DFT results

formula & space group & method & result \\
\hline
monoclinic V2TeSe6 & C2/m, monoclinic & rev-vdW-DF2 & conventional cell volume (18 atoms) 409.4 Å³ \\
monoclinic K2CaSn2S4 & C2/m, monoclinic & r²SCAN+rVV10 & cell volume (18 atoms) 534.6 Å³ \\
Co2CuAl2 & I4/mmm & PBE & volume of the unit cell 122.7 Å³; number of formula units Z 2 \\
rhombohedral AgAlS2 (silver thioaluminate) & R-3m, rhombohedral & PET-MAD-S 1.6 (machine-learned potential) & cell volume V (hexagonal axes, 12 atoms) 236.4 Å³ \\
rhombohedral SrTiO3 (strontium titanium trioxide) & R-3c, rhombohedral & vdW-DF3-opt1 & conventional cell volume (hexagonal axes) 355.1 Å³; number of formula units Z 6; volume per atom 11.84 Å³ \\
RuCuP & F-43m & PBEsol & conventional cell volume (12 atoms) 158.6 Å³ \\
tetragonal Y4Ni3O10 & I4/mmm, tetragonal & PBE+U & cell volume V (Z = 2) 383.5 Å³; volume per atom 11.28 Å³ \\
monoclinic Pb6SSe2Te3 & C2/m, monoclinic & PBEsol & cell volume 725.7 Å³; number of formula units Z 2 \\
Li3V3S5Se & Cm & PET-OMAD-S (machine-learned potential) & conventional cell volume 349.6 Å³; number of atoms in the cell 24; volume per atom 14.57 Å³ \\
monoclinic K3Mg2PuCl9 & C2/m, monoclinic & r²SCAN+rVV10 & cell volume V (30 atoms) 819.6 Å³ \\
orthorhombic CdZn4Te4S & Imm2, orthorhombic & r²SCAN+rVV10 & conventional cell volume 547.2 Å³; number of formula units Z 2; volume per atom 27.36 Å³ \\
rhombohedral B13Si2 & R-3m, rhombohedral & PET-OMAD-S (machine-learned potential) & cell volume V (hexagonal axes) 405.0 Å³; number of atoms in the cell 45 \\
L12 niobium trialuminide & - & PET-OMAD-S (machine-learned potential) & volume of the conventional unit cell (Z = 1) 62.17 Å³; volume per atom 15.54 Å³ \\
cubic LuW & Fd-3m, cubic & r2SCAN & cell volume 315.0 Å³; number of atoms in the cell 16; volume per atom 19.69 Å³ \\
ScHfCu2Sn2 & P3m1 & r2SCAN & unit cell volume 112.3 Å³; number of atoms in the cell 6; volume per atom 18.71 Å³ \\
cubic Ta2NbOs & Fm-3m, cubic & r2SCAN & unit cell volume 266.4 Å³; number of atoms in the cell 16 \\